Computed values

According to r²SCAN with spin–orbit coupling, electrons in the conduction band of Bi3AsTe3 (#11) (remark: The undoped crystal's own electrons and holes change the coefficient by 10 μV/K or more up to 10²⁰ per cm³ at 300 K, up to 10²⁰ at 600 K and up to 10²⁰ at 900 K, and the second set's often at heavier doping and lower temperature too. Those values hang on the overlap, and on giving electrons and holes the same relaxation time. r2SCAN can close a real gap. HSE06 gives these bands no gap) has a highest power factor over relaxation time (with a coefficient of at least 100 microvolt per K, 600 K) of 52 ×10¹⁰ W/(m K² s).